| Crystal | Symmetry | System | Functional | Remark | Result |
|---|---|---|---|---|---|
| Im-3m Mo(110) on Fd-3m La2Hf2O7(110) | - | - | r2SCAN+rVV10 | this method failed a lab check: work of separation | work of separation 1.09 J/m² |
| Al$_{2}$InP$_{3}$ | Immm | on the lattice of GaAl2P3 | WC | - | calculated band gap 0.0 eV |
| O$_{12}$Sr$_{3}$Ti$_{5}$ | C2/c | - | r2SCAN+U | - | nearest neighbours (Ti–O) 1.82 Å; nearest neighbours (Sr–O) 2.51 Å |
| Sr3CrO5 | I4/mcm | - | r2SCAN+U | - | energy of formation -2.8 eV/atom |
| Mg$_{3}$MoO$_{6}$ | R3 | - | r²SCAN | - | density 4.20 g/cm³; energy above competing phases 44 meV/atom; cohesive energy 5.42 eV/atom |
| Cs$_{2}$K$_{2}$NaO$_{6}$Re | C2/m | - | r2SCAN + spin-orbit coupling | - | valence spin splitting 0.00 meV; valence spin splitting coefficient α 0.00 eV Å; conduction spin splitting 0.00 meV; conduction spin splitting coefficient α 0.00 eV Å |
| LiPSr | P$\bar{6}$m2 | +2.4% biaxial strain in the (11-20) plane | sX-LDA | without LO-TO splitting | top optical phonon 435 cm-1 |
| Co$_{2}$Ge$_{3}$Sc$_{3}$ | Cmcm | neutral Ge vacancy, site 8f at 0 0.12 0.04, Ge-rich | r²SCAN | - | unrelaxed formation energy 3.22 eV; change of net moment 1.4 μB |
| C28H32B2N8O2S4U | P-1 | - | r2SCAN+rVV10 | - | energy above hull 216 meV/atom; cohesive energy 4.95 eV/atom; density 1.87 g/cm³; formation energy with spin-orbit coupling -0.202 eV/atom |
| BiNiO(AsO4) | P-1 | - | HSE06 | - | calculated least direct gap 4.47 eV; density 6.65 g/cm³; energy above competing phases -16 meV/atom |
| SSbSc$_{2}$ (11$\bar{2}$0) surface | R3m | 5.6 Å film | mBEEF | - | density of states within about 0.2 eV of the Fermi level 0.610 states/eV per atom |
| Rb2BeGeSe4 | Fddd | - | r2SCAN+rVV10 | - | band centre from the valence band top (filled shells, Se 4p) -1.85 eV |
| AgNaSe | Pnma | - | r2SCAN shifted to the HSE06 gap | - | refractive index at long wavelengths 2.70; electronic permittivity 7.28; refractive index at 589 nm 2.76; birefringence at long wavelengths 0.064; birefringence at 589 nm 0.329; onset of direct absorption at 1 per μm 0.90 eV |
| CaGaBi2 | P4/mmm | - | r2SCAN+rVV10 | - | states at Fermi level with spin-orbit coupling 0.34 per eV per atom |
| Cs$_{2}$InP$_{2}$Rb | Ibam | P vacancy | r2SCAN+rVV10 with HSE06 band edges | - | zero phonon line (hole capture at charge 0) 1.27 eV; relaxation energy (hole capture at charge 0) 0.22 eV; mean phonon energy (hole capture at charge 0) 18 meV; lower bound on the Huang Rhys factor (hole capture at charge 0) 12.3; classical barrier to nonradiative capture (hole capture at charge 0) 1.26 eV; emission peak if radiative (hole capture at charge 0) 1.05 eV |
| α-lead tetragermanate | - | - | r²SCAN | - | mean Bader charge (Pb) 1.58 e; mean Bader charge (Ge) 2.51 e; mean Bader charge (O) -1.29 e |